Computed values

With r2SCAN+U, we obtain for CoHNaO7P2 (#1) a volume of the conventional unit cell (Z = 2) of 258.0 Å³.